We ran r²SCAN on the 119Sn Mössbauer spectrum of Y2Al2Sn in P4/mbm, #127 and found that its Sn Mössbauer shift δ (w.r.t. CaSnO3 or SnO2) is 1.73 mm/s, its Sn Mössbauer ΔEQ is 0.73 mm/s, its tin electric field gradient (Vzz) is -8.83 ×10²¹ V/m² and its asymmetry parameter of the electric field gradient at Sn is 0.00.
We ran r²SCAN on the 119Sn Mössbauer spectrum of MgCr2SnSe6 in R3, #146 and found that its Sn Mössbauer shift δ (w.r.t. CaSnO3 or SnO2) is 1.58 mm/s, its Sn Mössbauer ΔEQ is -0.19 mm/s, its tin electric field gradient (Vzz) is 2.30 ×10²¹ V/m² and its asymmetry parameter of the electric field gradient at Sn is 0.00.
When the 119Sn Mössbauer spectrum of La5Ru2Sn in I4/mcm, #140 is calculated with r²SCAN, the Sn Mössbauer shift δ (w.r.t. CaSnO3 or SnO2) is 1.85 mm/s, the Sn Mössbauer ΔEQ is 0.28 mm/s, the tin electric field gradient (Vzz) is -3.42 ×10²¹ V/m² and the asymmetry parameter of the electric field gradient at Sn is 0.00.
We ran r²SCAN on the 119Sn Mössbauer spectrum of Pt12Ga3Sn in P4/mmm, #123 and found that its Sn Mössbauer shift δ (w.r.t. CaSnO3 or SnO2) is 1.49 mm/s, its Sn Mössbauer ΔEQ is -0.23 mm/s, its tin electric field gradient (Vzz) is 2.80 ×10²¹ V/m² and its asymmetry parameter of the electric field gradient at Sn is 0.00.
When the 119Sn Mössbauer spectrum of Mg8IrSn2 in Immm, #71 is calculated with r²SCAN, the Sn Mössbauer shift δ (w.r.t. CaSnO3 or SnO2) is 1.95 mm/s, the Sn Mössbauer ΔEQ is -0.28 mm/s, the tin electric field gradient (Vzz) is 3.05 ×10²¹ V/m² and the asymmetry parameter of the electric field gradient at Sn is 0.84.
We ran r²SCAN on the 119Sn Mössbauer spectrum of Ba2Pd6GaSn in C2/m, #12 and found that its Sn Mössbauer shift δ (w.r.t. CaSnO3 or SnO2) is 1.71 mm/s, its Sn Mössbauer ΔEQ is 1.60 mm/s, its tin electric field gradient (Vzz) is -19.2 ×10²¹ V/m² and its asymmetry parameter of the electric field gradient at Sn is 0.10.
We ran r²SCAN on the 119Sn Mössbauer spectrum of CrRhSnO6 in P42nm, #102 and found that its Sn Mössbauer shift δ (w.r.t. CaSnO3 or SnO2) is 0.20 mm/s, its Sn Mössbauer ΔEQ is -0.60 mm/s, its tin electric field gradient (Vzz) is 7.19 ×10²¹ V/m² and its asymmetry parameter of the electric field gradient at Sn is 0.11.
We ran r2SCAN+rVV10 on the 119Sn Mössbauer spectrum of Sr5Sn2P6 in Pbam, #55 and found that its Sn Mössbauer shift δ (w.r.t. CaSnO3 or SnO2) is 1.54 mm/s, its Sn Mössbauer ΔEQ is 0.51 mm/s, its tin electric field gradient (Vzz) is -5.83 ×10²¹ V/m² and its asymmetry parameter of the electric field gradient at Sn is 0.57.
When the 119Sn Mössbauer spectrum of WNi9Sn2 in P4/mmm, #123 is calculated with r²SCAN, the Sn Mössbauer shift δ (w.r.t. CaSnO3 or SnO2) is 1.34 mm/s, the Sn Mössbauer ΔEQ is -0.13 mm/s, the tin electric field gradient (Vzz) is 1.56 ×10²¹ V/m² and the asymmetry parameter of the electric field gradient at Sn is 0.00.
When the 119Sn Mössbauer spectrum of Ba2Zn2SnAs4 in C2/m, #12 is calculated with r2SCAN+rVV10, the Sn Mössbauer shift δ (w.r.t. CaSnO3 or SnO2) is 3.16 mm/s, the Sn Mössbauer ΔEQ is -0.57 mm/s, the tin electric field gradient (Vzz) is 6.88 ×10²¹ V/m² and the asymmetry parameter of the electric field gradient at Sn is 0.16.
We ran r2SCAN+rVV10 on the 119Sn Mössbauer spectrum of RbSnSbSe3 in P21/m, #11 and found that its Sn Mössbauer shift δ (w.r.t. CaSnO3 or SnO2) is 2.79 mm/s, its Sn Mössbauer ΔEQ is 0.92 mm/s, its tin electric field gradient (Vzz) is -11.1 ×10²¹ V/m² and its asymmetry parameter of the electric field gradient at Sn is 0.06.
When the 119Sn Mössbauer spectrum of Ca3Cu2Sn2P4 in P-3m1, #164 is calculated with r2SCAN+rVV10, the Sn Mössbauer shift δ (w.r.t. CaSnO3 or SnO2) is 2.94 mm/s, the Sn Mössbauer ΔEQ is 0.80 mm/s, the tin electric field gradient (Vzz) is -9.62 ×10²¹ V/m² and the asymmetry parameter of the electric field gradient at Sn is 0.00.